{"compound": "Tm5Sb3", "space_group": "P63/mcm", "method": "r2SCAN+rVV10", "total m_s (with SOC, excl. 4f) [μB per formula unit]": 1.07}